First-principles data

Task: estimate the r2SCAN+D3(BJ) result for Sn3SiS4Se4 (space group P2/m).
Answer: E$_{form}$ -0.49 eV per atom

Q: What does r²SCAN give for AuYS$_2$ (space group R$\bar{3}$m, #166)?
A: The E$_{form}$ is -1.52 eV per atom.

Q: What does GGA-PBEsol give for perite BiPbO$_2$Cl?
A: The E$_{form}$ is -1.31 eV per atom.

Task: estimate the r²SCAN result for Zr$_2$CdNaF$_{11}$ (space group C2/m, #12).
Answer: E$_{form}$ -3.61 eV per atom

Task: estimate the r²SCAN result for Fe$_4$NbTi (space group P$\bar{3}$m1, #164).
Answer: E$_{form}$ -0.11 eV per atom

Q: What does r²SCAN give for CoAsS (space group P2$_1$3, #198)?
A: The E$_{form}$ is -0.47 eV per atom.

Task: estimate the WC result for BiLi$_2$RbCl$_6$ (space group R$\bar{3}$, #148) (remark: doubtful: it includes the strain energy of another functional's geometry).
Answer: E$_{form}$ -1.59 eV per atom

Q: What does r2SCAN+rVV10 give for C$_4$H$_4$CuO$_6$ (space group P2$_1$2$_1$2, #18)?
A: The E$_{form}$ is -0.82 eV per atom.